We ran r2SCAN on CaGeTe2 (space group P4/mmm) and found that its formation energy is -0.90 eV per atom. We ran r2SCAN+rVV10 on Cd2SnSSe2 (space group P-3m1) and found that its calculated band gap is 0.00 eV. When Hg3W4Mo2Se12 (space group C2/m) (temperature: 600, bands: hse06, carriers: electrons, doping: 19) is calculated with phonons at Γ and the response to a field (r2SCAN+rVV10), the static permittivity, as AMSET was given it is 13.9 and the polar phonon's effective energy is 23 meV. When Ti2CoGe2 (space group C2/m) is calculated with r2SCAN, the field gradient Vzz (Co) is -3.56 ×10²¹ V/m², the field gradient's asymmetry (Co) is 0.48, the quadrupole coupling size (Co) is 36.2 MHz and the highest NQR line (Co) is 7.57 MHz. We ran r2SCAN on PuRuAsH2 (space group Cmcm) and found that its states at Fermi level with spin-orbit coupling is 0.55 per eV per atom. When amorphous In17As21Se56S6 is calculated with r2SCAN+rVV10 (remark: a learned potential made the glass), the density is 4.83 g/cm³. We ran r2SCAN on SrZn2YTe4 (space group P2/m) and found that its volume is 29.8 Å³ per atom. We ran r2SCAN on Tl3PO4 (space group P63) and found that its nearest neighbours (P–O) is 1.54 Å and its nearest neighbours (Tl–O) is 2.52 Å. When K3V(PO4)2 (space group P-3m1) is calculated with r2SCAN+U, the electron density of states mass is 5.6 m_e, the effective density of conduction states at 300 K is 3.4e+20 per cm³, the distance to the next conduction band of its spin is 1.20 eV, the hole mass is 4.8 m_e, the hole density of states mass is 7.6 m_e and the effective density of valence states at 300 K is 5.3e+20 per cm³. We ran r2SCAN on double perovskite LiSr2ReO6 (space group Fm-3m) (remark: has imaginary modes; without LO-TO splitting) and found that its highest zone-center phonon frequency is 852 cm⁻¹. We ran r2SCAN on LaAu2In (space group P63/mmc) and found that its formation energy is -0.77 eV per atom. When SrAu6Ge (space group R-3m) is calculated with r2SCAN, the field gradient Vzz (Sr) is -5.61 ×10²¹ V/m², the field gradient's asymmetry (Sr) is 0.00, the quadrupole coupling size (Sr) is 41.4 MHz, the highest NQR line (Sr) is 6.90 MHz, the field gradient Vzz (Ge) is 13.9 ×10²¹ V/m² and the field gradient's asymmetry (Ge) is 0.00. We ran HSE06+SOC on n-type carriers in Ca2SiS4 (space group Pnma) and found that its highest power factor over relaxation time (300 K) is 8.7 ×10¹⁰ W/(m K² s), its highest power factor over relaxation time (600 K) is 17 ×10¹⁰ W/(m K² s) and its highest power factor over relaxation time (900 K) is 26 ×10¹⁰ W/(m K² s). When Pt5Rh (space group P-62m) is calculated with SCAN+rVV10 (remark: doubtful), the density of states within about 0.2 eV of the Fermi level is 1.644 states/eV per atom. We ran r2SCAN on BaCa2Si2 (space group P21/m) and found that its plasma frequency is 1.31 eV, its rms Fermi velocity is 2.59 ×10⁵ m/s, its resistivity times mean free path is 98.8 ×10⁻¹⁶ Ω m², its lowest plasma frequency is 0.53 eV, its highest plasma frequency is 2.09 eV and its resistivity times mean free path along best axis is 44.2 ×10⁻¹⁶ Ω m². We ran HSE06 on Li6C3Br2 (space group I4/mmm) and found that its net magnetic moment is 0.00 μB per atom.